{"compound": "scandium gallium fluoride (ScGa2F9)", "space_group": "P-3m1, no. 164", "method": "PBEsol", "remark": "doubtful: two programs disagree under PBEsol", "unit cell volume [Å³]": 172.6, "number of atoms in the cell": 12, "volume per atom [Å³]": 14.39}
{"compound": "B2Na6SSe5", "space_group": "P1, no. 1", "method": "r2SCAN", "unit cell volume (14 atoms) [Å³]": 321.5}
{"compound": "Zr4Ge3Si", "space_group": "Pm", "method": "r2SCAN", "volume of the unit cell [Å³]": 148.0, "number of atoms in the cell": 8}
{"compound": "cesium scandium chromium telluride (Cs3Sc2CrTe6)", "space_group": "C2/m, no. 12", "method": "r²SCAN+rVV10", "unit cell volume [Å³]": 825.8, "number of atoms in the cell": 24}
{"compound": "Ba-Rh-Bi compound BaRhBi", "space_group": "P6_3/mmc, no. 194", "method": "PBE", "unit cell volume (6 atoms) [Å³]": 187.9}
{"compound": "rock-salt cadmium(II) sulfide", "method": "LDA", "unit cell volume [Å³]": 152.5, "number of formula units Z": 4, "volume per atom [Å³]": 19.07}
{"compound": "palladium", "method": "PBE", "conventional cell volume (4 atoms) [Å³]": 61.94, "volume per atom [Å³]": 15.49}
{"compound": "AlCaGeLaN4", "space_group": "I-4, no. 82", "method": "HSE06", "cell volume V [Å³]": 216.2, "number of atoms in the cell": 16, "volume per atom [Å³]": 13.51}
{"compound": "ferroelectric LiNbO3", "space_group": "R3c", "method": "r2SCAN", "volume of the unit cell (hexagonal axes) [Å³]": 317.4, "number of formula units Z": 6}
{"compound": "As2K2S6Sn", "space_group": "P-3, no. 147", "method": "PBEsol", "conventional cell volume (11 atoms) [Å³]": 277.3}
{"compound": "hafnium titanium indium carbide (Hf2TiInC)", "space_group": "P4/mmm, no. 123", "method": "r2SCAN", "unit cell volume (Z = 1) [Å³]": 86.30}
{"compound": "gadolinium aluminum fluoride (GdAlF6)", "space_group": "R-3, no. 148", "method": "r2SCAN", "unit-cell volume (hexagonal axes) [Å³]": 354.5, "number of atoms in the cell": 24, "volume per atom [Å³]": 14.77}
{"compound": "HfTi2N3Cl3", "space_group": "Aea2", "method": "r²SCAN+rVV10", "unit cell volume (144 atoms) [Å³]": 2707, "volume per atom [Å³]": 18.80}
{"compound": "Hf5Ga2B3", "space_group": "R-3m", "method": "r2SCAN", "unit-cell volume (hexagonal axes, 30 atoms) [Å³]": 502.1}
{"compound": "Ga-Zn compound Ga3Zn", "space_group": "Pm-3m, no. 221", "method": "PBEsol", "unit cell volume [Å³]": 66.91, "number of atoms in the cell": 4}
{"compound": "Cd4Se3Te", "space_group": "P-43m, no. 215", "method": "bond-order (force field)", "cell volume (8 atoms) [Å³]": 232.7}
{"compound": "palladium antimonide (Pd3Sb)", "space_group": "Pm-3m, no. 221", "method": "MS-PBEl", "cell volume [Å³]": 64.07, "number of atoms in the cell": 4}
{"compound": "vanadium tantalum titanium carbide (V3Ta2TiC6)", "space_group": "P4mm, no. 99", "method": "r2SCAN", "volume of the conventional unit cell [Å³]": 119.7, "number of atoms in the cell": 12}
{"compound": "monoclinic ScOF", "space_group": "P21/c", "method": "PET-OMat-S (machine-learned potential)", "cell volume (12 atoms) [Å³]": 141.4}
{"compound": "α-dibismuth trimolybdenum dodecaoxide", "method": "HSEsol", "unit cell volume [Å³]": 935.0, "number of formula units Z": 4, "volume per atom [Å³]": 13.75}
{"compound": "tin arsenide (Sn4As3)", "space_group": "R-3m, no. 166", "method": "MS2", "unit cell volume (hexagonal axes, Z = 3) [Å³]": 511.6, "volume per atom [Å³]": 24.36}
{"compound": "barium yttrium antimonide (BaYSb)", "space_group": "I4/mmm, no. 139", "method": "r²SCAN+rVV10", "unit cell volume (Z = 4) [Å³]": 429.7}
{"compound": "Mg4HgS2Se3", "space_group": "R3m", "method": "PBEsol", "cell volume V (hexagonal axes) [Å³]": 756.1, "number of atoms in the cell": 30}
{"compound": "Cs2WOBr2Cl3", "space_group": "Fmm2", "method": "r2SCAN", "cell volume V [Å³]": 1131, "number of formula units Z": 4}